Simulation summary

Ti2Co2Pt2ZnAl (space group P-4m2, tetragonal) | r2SCAN meta-GGA | energy above hull: 0.0 meV/atom | cohesive energy: 5.17 eV/atom | states at Fermi level: 0.34 per eV per atom | unenhanced Sommerfeld coefficient: 6.48 mJ/(mol K²) | density: 10.44 g/cm³ | formation energy with spin-orbit coupling: -0.761 eV/atom
strontium silver arsenide SrAgAs (space group P63/mmc, hexagonal) | r2SCAN meta-GGA | density at 300 K: 5.92 g/cm³ | static bulk modulus: 52 GPa | bulk modulus at 0 K: 51 GPa | bulk modulus at 300 K: 49 GPa | heat capacity at constant pressure at 300 K: 74.4 J/(mol K) | specific heat at 300 K: 0.275 J/(g K)
magnesium palladium antimonide MgPd7Sb2 (space group I4/mmm, tetragonal) | r2SCAN meta-GGA | energy above hull: 51 meV/atom | cohesive energy: 4.01 eV/atom | states at Fermi level: 0.29 per eV per atom | unenhanced Sommerfeld coefficient: 6.8 mJ/(mol K²) | density: 9.56 g/cm³ | formation energy with spin-orbit coupling: -0.455 eV/atom
CaAl3 (space group Pmmn) | r2SCAN meta-GGA | energy above hull: 56 meV/atom | cohesive energy: 3.43 eV/atom | states at Fermi level: 0.36 per eV per atom | unenhanced Sommerfeld coefficient: 3.40 mJ/(mol K²) | density: 2.35 g/cm³
calcium beryllium oxide Ca12Be17O29 (space group F-43m, cubic) | r2SCAN meta-GGA | vibrational entropy (50 K): 17 J/(mol K) | vibrational entropy (100 K): 128 J/(mol K) | vibrational entropy (200 K): 464 J/(mol K) | vibrational entropy (298 K): 789 J/(mol K) | vibrational entropy (600 K): 1578 J/(mol K) | vibrational entropy (1000 K): 2256 J/(mol K)
intermetallic La4RhIrAu2 (space group P2/m, monoclinic) | r2SCAN meta-GGA | energy above hull: 38 meV/atom | cohesive energy: 5.23 eV/atom | states at Fermi level: 0.46 per eV per atom | unenhanced Sommerfeld coefficient: 8.72 mJ/(mol K²) | density: 9.28 g/cm³ | formation energy with spin-orbit coupling: -0.819 eV/atom
Ca2NiPd3Ga4 (space group P-4m2) | r2SCAN meta-GGA | energy above hull: 44 meV/atom | cohesive energy: 3.91 eV/atom | states at Fermi level: 0.57 per eV per atom | unenhanced Sommerfeld coefficient: 13.5 mJ/(mol K²) | density: 6.72 g/cm³
K2CaSi2O5(CO3) (space group P6322, hexagonal) | r2SCAN meta-GGA | vibrational entropy (50 K): 20 J/(mol K) | vibrational entropy (100 K): 76 J/(mol K) | vibrational entropy (200 K): 186 J/(mol K) | vibrational entropy (298 K): 272 J/(mol K) | vibrational entropy (600 K): 462 J/(mol K) | vibrational entropy (1000 K): 623 J/(mol K)